Simulation summary

1. Ir2Ni4Sr3 (space group C2/m): r²SCAN conventional cell volume 360.4 Å³, number of formula units Z 2
2. RbSc2Te4Tl (space group P-6m2): r²SCAN volume of the unit cell 265.0 Å³, number of formula units Z 1